Calculated properties

CoPtRh3Al3 (P4mm) was studied in HSE06 hybrid DFT, where its compression modulus equals 219 GPa. Within r2SCAN+rVV10, Ca3Au2Sb2 (C2/m) is found to have a compression modulus of 54 GPa. PdTe4 (Pmna) was studied in r2SCAN+rVV10, where its compression modulus equals 41 GPa. Ca11Cu4In9 (Cmmm) was studied in r2SCAN meta-GGA, where its compression modulus equals 41 GPa. Within PET-OMat-S (machine-learned potential), Pd4Si (Cmmm) is found to have a compression modulus of 152 GPa. As measured, Pd4Si (amorphous) has a bulk modulus of 180 GPa. V3Mn2Al3 (Immm) was studied in r2SCAN meta-GGA, where its compression modulus equals 109 GPa. Y2Ge (P-62m) was studied in r2SCAN meta-GGA, where its compression modulus equals 69 GPa. Within r2SCAN meta-GGA, LiBa2Sr4CuZnSc4O10Te4 (C222) is found to have a compression modulus of 80 GPa. Within r2SCAN meta-GGA, ordered Ta1.5Nb0.5GaC (P3m1) is found to have a compression modulus of 205 GPa. Sc2C (P-3m1) was studied in r2SCAN meta-GGA, where its compression modulus equals 82 GPa. Within r2SCAN meta-GGA, CoNi3Si8 (Pm-3m) is found to have a compression modulus of 177 GPa. Au2AgZn (P4/mmm) was studied in SOGGA, where its compression modulus equals 152 GPa. MgCdS2 (I-42d) was studied in r2SCAN meta-GGA, where its compression modulus equals 60 GPa. La2Pd6B (R-3m) was studied in r2SCAN meta-GGA, where its compression modulus equals 124 GPa. Within r2SCAN meta-GGA, LiSr3RuO6 (R-3c) is found to have a compression modulus of 106 GPa. Within r2SCAN+U, La2CoTiO6 (P21/c) is found to have a compression modulus of 165 GPa.